First-principles data

1. Ag3Cu3P2S8 in No. 1, Zn on the Cu site (site 2 of 3), 1/6 substitution: GW (G0W0 from r2SCAN) calculated highest occupied to lowest unoccupied eigenvalue gap 0.720 eV
2. CrVO4-type indium(III) phosphate in No. 63: DFT (r2SCAN) E_form -2.25 eV/atom
3. gamma-P3N5 in Imm2, at 4 GPa: DFT (PBEsol) softest optical mode frequency at q = 0 (negative if unstable) 262.9 1/cm, direction-averaged lattice contribution to the thermal conductivity at 300 K 95.49 W m⁻¹ K⁻¹, average κL at 300 K (isotopically pure) 95.71 W m⁻¹ K⁻¹
4. Zr18.7Nb12.5O68.8 glass: r2SCAN+rVV10 (remark: a learned potential made the glass) minimum thermal conductivity at 300 K (Cahill-Pohl model) 0.99 W m⁻¹ K⁻¹, Cahill-Pohl minimum thermal conductivity at high temperature 1.1 W m⁻¹ K⁻¹, longitudinal acoustic (LA) sound velocity vLA 5.37 km s⁻¹, S-wave velocity 2.84 km s⁻¹
5. Sr2Pd4InSi3 in No. 115: DFT (r2SCAN) E_form -0.71 eV/atom
6. Ba2Pa(SH)S4 in No. 36: r2SCAN+rVV10 average Bader charge of Ba 1.49 e, average Bader charge of Pa 2.32 e, average Bader charge of H 0.01 e, average Bader charge of S -1.06 e
7. BaCaAu2AsP in C2/m: DFT (PBEsol) cell volume per atom 23.2 Å^3/atom
8. Co5Ga8 in No. 221: DFT (r2SCAN) calculated density 7.90 g cm⁻³, energy relative to competing phases 67 meV/atom, E_coh 3.70 eV/atom, N(EF) 0.47 per eV per atom
9. CaEuZn2Ge2 in P-3m1: hybrid DFT (HSE06) calculated band gap 0.00 eV
10. monoclinic gallium sesquisulfide in No. 9, T = 600 K: DFT (r2SCAN) wavenumber below which modes carry 50% of the heat in a polycrystal with 100 nm grains 55 1/cm, wavenumber below which modes carry 90% of the heat in a polycrystal with 100 nm grains 106 1/cm
11. MnFeGa in No. 194: DFT (r2SCAN) elastic shear modulus 80 GPa, Young's modulus (Y) 204 GPa
12. WMoC in No. 164: PET-MAD-S 1.6 (machine-learned potential) incompressibility 285 GPa
13. (10-3)-oriented Ag5Au4Zn2 surface in No. 2: DFT (r2SCAN) specific surface energy 0.91 J m⁻²
14. Ta2Ag3 in No. 139: revTPSS (remark: doubtful: it includes the strain energy of another functional's geometry) E_form 0.30 eV/atom
15. Sr2NiZnGa2 in No. 72: DFT (r2SCAN) Im ε_inter at ħω = 0.5 eV 63, Im ε_inter at ħω = 0.75 eV 32, Im ε_inter at ħω = 1 eV 16, Im ε_inter at ħω = 1.25 eV 18, Im ε_inter at ħω = 1.5 eV 23, Im ε_inter at ħω = 2 eV 14
16. Fe4Pd4Ni5, slab model of the (100) surface, about 9 Å thick, orientation given in the ordered crystal's axes, with manganese in place of the outermost iron: HISS largest on-site spin moment 4.407 μB
17. cubic lithium sulfide (110)/tetragonal zinc germanium arsenide (101) heterostructure, coincidence cell 2: r2SCAN+rVV10 with HSE06 band edges VBO (Li2S relative to ZnGeAs2) -1.99 eV, CBO (Li2S relative to ZnGeAs2) 1.32 eV
18. Ga3AsTeSe2 in No. 8: r2SCAN and r2SCAN+rVV10 ε∞ 8.96, ionic permittivity 3.21, n 2.99, birefringence 0.105, reflectance R (hν < Eg) 0.249, optical polarizability 30.9 Å³ per formula unit
19. AlSe in P63/mmc, at 300 K: r2SCAN+rVV10 lattice thermal conductivity 24 W m⁻¹ K⁻¹, kL (no isotope scattering) 27 W m⁻¹ K⁻¹, lattice thermal conductivity κL for 100 nm grains 11 W m⁻¹ K⁻¹, lattice thermal diffusivity 16 mm²/s, volumetric heat capacity at constant volume 1.48 MJ/(m³ K), Cv-weighted anharmonic phonon linewidth as % of frequency 0.62
20. C18H8N5S2 in No. 11: r2SCAN+rVV10 Im ε_inter at ħω = 3 eV 0.70, Im ε_inter at ħω = 5 eV 4.1
21. C12H10N2PtS2 in No. 15: r2SCAN+rVV10 second-order elastic constant C11 33.6 GPa, second-order elastic constant C12 12.1 GPa, second-order elastic constant C13 6.5 GPa, second-order elastic constant C22 16.5 GPa, second-order elastic constant C23 5.9 GPa, second-order elastic constant C33 19.9 GPa
22. Ba10N4SeS3 in P1: SCAN hole effective mass mh* harmonically averaged over directions 2.933 m_0
23. NbFeCoIr in Pmmm: DFT (r2SCAN) DOS at EF 0.64 per eV per atom
24. Ba5In6 in No. 187: DFT (r2SCAN) calculated band gap 0.00 eV